First-principles data

- Zn$_{15}$Sn$_8$GeO$_{32}$ (C2/m): r2SCANh volume of the conventional unit cell (112 atoms) 1304 Å³
- CsCl-type AuZn: GGA-PBE unit cell volume (2 atoms) 32.45 Å³, volume per atom 16.22 Å³
- orthorhombic calcium hafnate: r²SCAN conventional cell volume (Z = 4) 253.8 Å³, volume per atom 12.69 Å³
- YCoF$_6$ (R$\bar{3}$): PET-OMat-S (machine-learned potential) conventional cell volume (hexagonal axes, Z = 3) 359.6 Å³
- BaWAs$_3$ (C2/m): HSE volume of the conventional unit cell (Z = 4) 573.8 Å³
- LiNbO3-type ZnTiO3 (R3c): PET-MAD-S 1.6 (machine-learned potential) cell volume (hexagonal axes) 307.7 Å³, number of formula units Z 6, volume per atom 10.26 Å³
- Ti$_4$O$_5$ (I4/m): r²SCAN unit-cell volume (Z = 2) 181.4 Å³
- CuTeSeBr (P21/c): r2SCAN+rVV10 cell volume V 426.2 Å³, number of formula units Z 4, volume per atom 26.64 Å³
- BaNbBiO6 (P312): AM05 unit cell volume (9 atoms) 153.1 Å³
- GaP (P42/mnm): GFN1-xTB (tight binding) unit cell volume 189.8 Å³, number of atoms in the cell 8
- KTlI$_2$ (R3m): BEEF-vdW volume of the unit cell (hexagonal axes, 12 atoms) 577.1 Å³
- Ti$_3$Ir$_2$Cu (Cmmm): r²SCAN volume of the conventional unit cell (Z = 2) 175.4 Å³, volume per atom 14.62 Å³